DFT results

DFT-HSE06 predicts that KLiPbSe₂ (potassium lithium lead selenide) (space group C2/m) has a computed monolayer bandgap Eg of 2.57 eV.
DFT-HSE06 gives TaIrS₄ (tantalum iridium sulfide) (space group Pmn2₁) a computed monolayer bandgap Eg of 1.22 eV.
DFT-HSE06 gives PuI₃ (plutonium iodide) (space group Cmcm) a computed monolayer bandgap Eg of 2.20 eV.
DFT-HSE06 predicts that F₁₂FeSb₂ (space group P-1) has a computed monolayer bandgap Eg of 3.16 eV.
r2SCAN+rVV10 gives C₄H₆Ag₂F₆O₇S₂ (space group P-1) a computed monolayer bandgap Eg of 3.38 eV and a computed minimum direct band gap of the monolayer of 3.48 eV.
DFT-HSE06 gives BrIOU (space group Pc) a computed monolayer bandgap Eg of 1.92 eV.